Tl3Cu5O4 (Cm, no. 8) was studied in MACE-MPA-0 (machine-learned potential), where its cell volume (24 atoms) equals 433.9 Å³ and its volume per atom equals 18.08 Å³.